| formula | symmetry | theory | remark | result |
|---|---|---|---|---|
| alpha-silicon nitride | - | r2SCAN | signs depend on the cell's orientation | Pockels tensor component r$_{51}$ (electronic part) 0.11 pm/V; Pockels tensor component r$_{13}$ (electronic part) 0.11 pm/V; Pockels tensor component r$_{33}$ (electronic part) -0.11 pm/V; Pockels tensor component r$_{11}$ (electronic part) -0.08 pm/V |
| ZnBeSe$_{2}$ | P-4m2, tetragonal | r2SCAN | signs depend on the cell's orientation | Pockels tensor component r$_{51}$ (electronic part) 1.06 pm/V; Pockels tensor component r$_{13}$ (electronic part) 1.07 pm/V |
| BaCaCdSb$_{2}$ | Cmc2$_{1}$, orthorhombic | r2SCAN and r2SCAN+rVV10 | signs depend on the cell's orientation | Pockels tensor component r$_{51}$ (electronic part) 0.88 pm/V; Pockels tensor component r$_{23}$ (electronic part) 0.20 pm/V; Pockels tensor component r$_{13}$ (electronic part) 0.83 pm/V; Pockels tensor component r$_{42}$ (electronic part) 0.21 pm/V; Pockels tensor component r$_{33}$ (electronic part) -0.21 pm/V |
| Rb$_{3}$V$_{5}$O$_{14}$ | P31m, trigonal | r2SCAN | signs depend on the cell's orientation | Pockels tensor component r$_{51}$ (electronic part) 3.52 pm/V; Pockels tensor component r$_{13}$ (electronic part) 2.08 pm/V; Pockels tensor component r$_{11}$ (electronic part) -0.94 pm/V; Pockels tensor component r$_{33}$ (electronic part) -0.39 pm/V |
| Zn$_{3}$InGaO$_{6}$ | R3m, rhombohedral | r2SCAN | signs depend on the cell's orientation | Pockels tensor component r$_{33}$ (electronic part) 0.83 pm/V; Pockels tensor component r$_{13}$ (electronic part) -0.15 pm/V; Pockels tensor component r$_{51}$ (electronic part) -0.15 pm/V; Pockels tensor component r$_{22}$ (electronic part) 0.07 pm/V |
| genthelvite (Zn$_{4}$Be$_{3}$Si$_{3}$O$_{12}$S) | - | r2SCAN | signs depend on the cell's orientation | Pockels tensor component r$_{41}$ (electronic part) -0.08 pm/V |
| SrZnOSe | P6$_{3}$mc, hexagonal | r2SCAN | signs depend on the cell's orientation | Pockels tensor component r$_{33}$ (electronic part) 1.25 pm/V; Pockels tensor component r$_{51}$ (electronic part) 0.16 pm/V; Pockels tensor component r$_{13}$ (electronic part) 0.13 pm/V |
| BaLa$_{2}$Se$_{4}$ | I-42d, tetragonal | r2SCAN and r2SCAN+rVV10 | signs depend on the cell's orientation | Pockels tensor component r$_{41}$ (electronic part) -0.54 pm/V; Pockels tensor component r$_{63}$ (electronic part) -0.52 pm/V |
| Cu$_{2}$Al$_{2}$TeSe$_{3}$ | C2, monoclinic | r2SCAN | signs depend on the cell's orientation | Pockels tensor component r$_{43}$ (electronic part) 0.51 pm/V; Pockels tensor component r$_{63}$ (electronic part) 0.50 pm/V; Pockels tensor component r$_{32}$ (electronic part) 0.51 pm/V; Pockels tensor component r$_{52}$ (electronic part) 0.50 pm/V; Pockels tensor component r$_{41}$ (electronic part) 0.50 pm/V; Pockels tensor component r$_{22}$ (electronic part) 0.57 pm/V |
| LaGeSbO$_{6}$ | P312, trigonal | r2SCAN | signs depend on the cell's orientation | Pockels tensor component r$_{22}$ (electronic part) 0.29 pm/V; Pockels tensor component r$_{41}$ (electronic part) 0.00 pm/V |
| Na$_{3}$Ca$_{3}$GaP$_{4}$ | P6$_{3}$mc, hexagonal | r2SCAN | signs depend on the cell's orientation | Pockels tensor component r$_{13}$ (electronic part) 1.41 pm/V; Pockels tensor component r$_{33}$ (electronic part) -1.89 pm/V; Pockels tensor component r$_{51}$ (electronic part) 1.28 pm/V |
| In$_{3}$AlAs$_{4}$ | P-43m, cubic | r2SCAN and r2SCAN+rVV10 | signs depend on the cell's orientation | Pockels tensor component r$_{41}$ (electronic part) -3.34 pm/V |